Computed values

Ca2 Cu1 Ge4 Ni3 (P4̄m2) by DFT-r2SCAN -> Ca 3d projected DOS at the Fermi level (states/eV per Ca atom) 0.35, Ni 3d projected DOS at the Fermi level (states/eV per Ni atom) 0.52, Cu 3d projected DOS at the Fermi level (states/eV per Cu atom) 0.16, Ge 4s projected DOS at the Fermi level (states/eV per Ge atom) 0.036, Ge 4p projected DOS at the Fermi level (states/eV per Ge atom) 0.43
Ga1 Mn1 Zn2 (I4/mmm) by DFT-r2SCAN -> Mn 3d projected DOS at the Fermi level (states/eV per Mn atom) 0.71, Zn 3d projected DOS at the Fermi level (states/eV per Zn atom) 0.012, Ga 4s projected DOS at the Fermi level (states/eV per Ga atom) 0.064, Ga 4p projected DOS at the Fermi level (states/eV per Ga atom) 0.25
Sn1 Ta3 V8 (P3m1) by DFT-r2SCAN -> Ta 5d projected DOS at the Fermi level (states/eV per Ta atom) 0.55, V 3d projected DOS at the Fermi level (states/eV per V atom) 0.89, Sn 5s projected DOS at the Fermi level (states/eV per Sn atom) 0.014, Sn 5p projected DOS at the Fermi level (states/eV per Sn atom) 0.14
TbPtGa (Pnma) by DFT-r2SCAN -> Tb 5d projected DOS at the Fermi level (states/eV per Tb atom) 0.55, Pt 5d projected DOS at the Fermi level (states/eV per Pt atom) 0.21, Ga 4s projected DOS at the Fermi level (states/eV per Ga atom) 0.043, Ga 4p projected DOS at the Fermi level (states/eV per Ga atom) 0.56
LaMg2InGa (I4mm) by DFT-r2SCAN -> La 5d projected DOS at the Fermi level (states/eV per La atom) 0.69, La 4f projected DOS at the Fermi level (states/eV per La atom) 0.057, In 5s projected DOS at the Fermi level (states/eV per In atom) 0.014, In 5p projected DOS at the Fermi level (states/eV per In atom) 0.35, Ga 4s projected DOS at the Fermi level (states/eV per Ga atom) 0.014, Ga 4p projected DOS at the Fermi level (states/eV per Ga atom) 0.23
Ag8 Ga4 La1 (I4/mmm) by DFT-r2SCAN -> La 5d projected DOS at the Fermi level (states/eV per La atom) 1.02, La 4f projected DOS at the Fermi level (states/eV per La atom) 0.073, Ag 4d projected DOS at the Fermi level (states/eV per Ag atom) 0.052, Ga 4s projected DOS at the Fermi level (states/eV per Ga atom) 0.075, Ga 4p projected DOS at the Fermi level (states/eV per Ga atom) 0.35
Ge1 La2 Pt2 (Immm) by DFT-r2SCAN -> La 5d projected DOS at the Fermi level (states/eV per La atom) 0.41, La 4f projected DOS at the Fermi level (states/eV per La atom) 0.052, Pt 5d projected DOS at the Fermi level (states/eV per Pt atom) 0.094, Ge 4s projected DOS at the Fermi level (states/eV per Ge atom) 0.020, Ge 4p projected DOS at the Fermi level (states/eV per Ge atom) 0.18
LaZn13 (Fm-3c) by DFT-r2SCAN -> La 5d projected DOS at the Fermi level (states/eV per La atom) 0.91, La 4f projected DOS at the Fermi level (states/eV per La atom) 0.12, Zn 3d projected DOS at the Fermi level (states/eV per Zn atom) 0.007